Simulation summary

- PtGe2Te2Se2 (C2/m, monoclinic): HSE06 + spin-orbit coupling intrinsic electrical conductivity divided by the relaxation time at 300 K 0.00085 ×10¹⁸ per Ω m s, intrinsic electrical conductivity divided by the relaxation time at 600 K 0.11 ×10¹⁸ per Ω m s, intrinsic electrical conductivity divided by the relaxation time at 900 K 0.81 ×10¹⁸ per Ω m s
- LaCoAl4 (Pmma, orthorhombic): r²SCAN + spin-orbit coupling (remark: The undoped crystal's own electrons and holes change the coefficient by 10 μV/K or more up to 10²⁰ per cm³ at 300 K, up to 10²¹ at 600 K and up to 10²¹ at 900 K, and the second set's often at heavier doping and lower temperature too. Those values, of which some even have their sign reversed, hang on the overlap, and on giving electrons and holes the same relaxation time. HSE06 gives these bands no gap) undoped electrical conductivity over relaxation time along the a axis at 300 K 57 ×10¹⁸ per Ω m s, undoped electrical conductivity over relaxation time along the a axis at 600 K 67 ×10¹⁸ per Ω m s, undoped electrical conductivity over relaxation time along the a axis at 900 K 75 ×10¹⁸ per Ω m s, σb/τ (undoped, 300 K) 46 ×10¹⁸ per Ω m s, σb/τ (undoped, 600 K) 56 ×10¹⁸ per Ω m s, σb/τ (undoped, 900 K) 66 ×10¹⁸ per Ω m s
- Ir2S3 (Pbcn, orthorhombic): r²SCAN + spin-orbit coupling (remark: The undoped crystal's own electrons and holes change the coefficient by 10 μV/K or more up to 10¹⁸ per cm³ at 900 K, and the second set's often at heavier doping and lower temperature too. Those values hang on the gap, and on giving electrons and holes the same relaxation time. r2SCAN usually makes a gap too narrow) undoped electrical conductivity over relaxation time along the a axis at 600 K 0.00027 ×10¹⁸ per Ω m s, undoped electrical conductivity over relaxation time along the a axis at 900 K 0.013 ×10¹⁸ per Ω m s, σb/τ (undoped, 600 K) 0.00033 ×10¹⁸ per Ω m s, σb/τ (undoped, 900 K) 0.018 ×10¹⁸ per Ω m s, intrinsic σ/τ along c at 600 K 0.00070 ×10¹⁸ per Ω m s, intrinsic σ/τ along c at 900 K 0.037 ×10¹⁸ per Ω m s